Simulation summary

## orthorhombic LaAg$_{10}$Al$_2$ (No. 69)
r²SCAN results
La 5d electron count per atom (filled states): 2.2
occupied La 5d band center relative to the Fermi level: -2.44 eV
La 4f electron count per atom (filled states): 0.2
occupied La 4f band center relative to the Fermi level: -2.20 eV
Ag 4d electron count per atom (filled states): 9.8
occupied Ag 4d band center relative to the Fermi level: -5.09 eV

## orthorhombic Mg$_6$Rh$_5$Bi (No. 71)
r²SCAN results
Rh 4d electron count per atom (filled states): 8.9
occupied Rh 4d band center relative to the Fermi level: -2.04 eV
Bi 6s electron count per atom (filled states): 1.8
occupied Bi 6s band center relative to the Fermi level: -11.86 eV
Bi 6p electron count per atom (filled states): 4.0
occupied Bi 6p band center relative to the Fermi level: -4.02 eV

## Li3Fe2GaO6 (P-3m1)
r2SCAN+U results
Fe 3d electron count per atom (filled states): 5.7
iron 3d band centre (filled states only, valence band top at zero): -5.81 eV
Ga 4s electron count per atom (filled states): 0.5
gallium 4s band centre (filled states only, valence band top at zero): -5.97 eV
Ga 4p electron count per atom (filled states): 0.7
gallium 4p band centre (filled states only, valence band top at zero): -3.97 eV

## Na3Mn2ScSe6 (C2/m)
r²SCAN results
Mn 3d electron count per atom (filled states): 5.3
occupied Mn 3d band center relative to the Fermi level: -3.37 eV
Sc 3d electron count per atom (filled states): 1.6
Se 4p electron count per atom (filled states): 4.9
occupied Se 4p band center relative to the Fermi level: -2.64 eV

## dolomite-type MgSn(BO$_3$)$_2$
r²SCAN results
Sn 5s electron count per atom (filled states): 0.7
tin 5s band centre (filled states only, valence band top at zero): -7.00 eV
Sn 5p electron count per atom (filled states): 0.9
tin 5p band centre (filled states only, valence band top at zero): -4.55 eV
B 2p electron count per atom (filled states): 1.0
boron 2p band centre (filled states only, valence band top at zero): -4.36 eV

## tetragonal La$_2$HfRh$_3$As$_4$ (No. 115)
r²SCAN results
Rh 4d electron count per atom (filled states): 8.3
occupied Rh 4d band center relative to the Fermi level: -2.77 eV
As 4s electron count per atom (filled states): 1.5
occupied As 4s band center relative to the Fermi level: -11.81 eV
As 4p electron count per atom (filled states): 3.5
occupied As 4p band center relative to the Fermi level: -4.07 eV

## BiMgTiP3O12 (R3c, rhombohedral)
r²SCAN results
Bi 6s electron count per atom (filled states): 1.8
bismuth 6s band centre (filled states only, valence band top at zero): -7.44 eV
Bi 6p electron count per atom (filled states): 1.2
bismuth 6p band centre (filled states only, valence band top at zero): -4.84 eV
Ti 3d electron count per atom (filled states): 1.9
titanium 3d band centre (filled states only, valence band top at zero): -4.42 eV

## Na3Mn(BO3)(PO4) (P21/m)
r2SCAN+U results
Mn 3d electron count per atom (filled states): 4.9
manganese 3d band centre (filled states only, valence band top at zero): -3.21 eV
B 2p electron count per atom (filled states): 1.1
boron 2p band centre (filled states only, valence band top at zero): -4.25 eV
P 3p electron count per atom (filled states): 1.1
phosphorus 3p band centre (filled states only, valence band top at zero): -5.63 eV

## tetragonal CrNi$_9$Ge$_2$ (No. 123)
r²SCAN results
Ge 4p electron count per atom (filled states): 3.1
occupied Ge 4p band center relative to the Fermi level: -5.00 eV

## trigonal Tl$_3$AgPu$_2$O$_9$ (No. 164)
r2SCAN+U results
Tl 6s electron count per atom (filled states): 1.8
thallium 6s band centre (filled states only, valence band top at zero): -2.58 eV
Tl 6p electron count per atom (filled states): 0.4
thallium 6p band centre (filled states only, valence band top at zero): -3.17 eV
Ag 4d electron count per atom (filled states): 9.7
silver 4d band centre (filled states only, valence band top at zero): -1.78 eV

## tetragonal AcPtAl$_4$Si$_2$ (No. 123)
r²SCAN results
Ac 6d electron count per atom (filled states): 2.4
occupied Ac 6d band center relative to the Fermi level: -3.96 eV
Ac 5f electron count per atom (filled states): 0.6
occupied Ac 5f band center relative to the Fermi level: -3.32 eV
Pt 5d electron count per atom (filled states): 9.0
occupied Pt 5d band center relative to the Fermi level: -5.10 eV

## trigonal CaRhTeO$_6$ (No. 163)
r²SCAN results
Rh 4d electron count per atom (filled states): 6.9
rhodium 4d band centre (filled states only, valence band top at zero): -3.20 eV
Te 5s electron count per atom (filled states): 0.7
tellurium 5s band centre (filled states only, valence band top at zero): -10.10 eV
Te 5p electron count per atom (filled states): 1.2
tellurium 5p band centre (filled states only, valence band top at zero): -6.24 eV